bcc wolfram / LDA / unit-cell volume 31.01 Å³ / number of atoms in the cell 2 / volume per atom 15.50 Å³
CdS3Se3Zn5 in Cm / LDA / unit-cell volume (Z = 2) 503.6 Å³
CTi3O8 in R3m / SevenNet-l3i5+D3(BJ) (machine-learned potential) / unit-cell volume (hexagonal axes) 719.4 Å³ / number of atoms in the cell 36
Al2N3Sc in Cmc21 / PET-OMAD-S (machine-learned potential) / unit-cell volume (24 atoms) 275.6 Å³
C4H14F6N2O6P2U2 in P21/c / r2SCAN+rVV10 / unit-cell volume (72 atoms) 691.2 Å³
ordered In0.5Al1.5Te3 in P31 / r2SCAN / unit-cell volume (30 atoms) 1016 Å³
Ag(C4H6N2S)(NO3) in P21/c / r2SCAN+rVV10 / unit-cell volume (Z = 4) 767.5 Å³
CdMg3O4 in Pm / MACE-MPA-0 (machine-learned potential) / unit-cell volume 106.0 Å³ / number of formula units Z 1 / volume per atom 13.25 Å³